Calculated properties

Within r²SCAN, Sr2Rh4InBi3 (P-4m2) is found to have a conventional cell volume of 235.1 Å³, a number of formula units Z of 1 and a volume per atom of 23.51 Å³.